DFT results

| compound | space group | method | result |
|---|---|---|---|
| Ga3Pt12Ni | P4/mmm | r2SCAN | gallium 4p occupation number per atom 2.1; occupied Ga 4p band centre relative to EF -5.05 eV |
| Zn9Ag4Sc11 | Cmmm | r2SCAN | scandium 3d occupation number per atom 2.1; occupied Sc 3d band centre relative to EF -1.62 eV; silver 4d occupation number per atom 9.7; occupied Ag 4d band centre relative to EF -5.53 eV; zinc 3d occupation number per atom 9.9; occupied Zn 3d band centre relative to EF -7.24 eV |
| ordered Hf0.5Ti0.5Ga | P4/mmm | r2SCAN | gallium 4p occupation number per atom 2.3; occupied Ga 4p band centre relative to EF -3.23 eV |
| Ni17Pu2 | P6_3/mmc | r2SCAN | plutonium 6d occupation number per atom 3.0; occupied Pu 6d band centre relative to EF -3.32 eV; plutonium 5f occupation number per atom 5.3; occupied Pu 5f band centre relative to EF -1.13 eV; nickel 3d occupation number per atom 8.8; occupied Ni 3d band centre relative to EF -2.17 eV |
| WMnZnO6 | P4_2nm | r2SCAN+U | oxygen 2p occupation number per atom 5.0; centroid of the occupied O 2p PDOS (E_VBM = 0) -3.11 eV |
| La2OS2 | P21/c | r2SCAN | lanthanum 5d occupation number per atom 1.5; centroid of the occupied La 5d PDOS (E_VBM = 0) -2.59 eV; lanthanum 4f occupation number per atom 0.2; centroid of the occupied La 4f PDOS (E_VBM = 0) -1.51 eV; oxygen 2p occupation number per atom 4.7; centroid of the occupied O 2p PDOS (E_VBM = 0) -2.52 eV |
| Ga2IrNi9 | P4/mmm | r2SCAN | gallium 4p occupation number per atom 2.6; occupied Ga 4p band centre relative to EF -4.41 eV |
| C4H12I3O2S2Tl | C2/c | r2SCAN+rVV10 | thallium 6s occupation number per atom 1.2; centroid of the occupied Tl 6s PDOS (E_VBM = 0) -5.71 eV; thallium 6p occupation number per atom 1.3; centroid of the occupied Tl 6p PDOS (E_VBM = 0) -4.53 eV; hydrogen 1s occupation number per atom 0.6; centroid of the occupied H 1s PDOS (E_VBM = 0) -5.13 eV |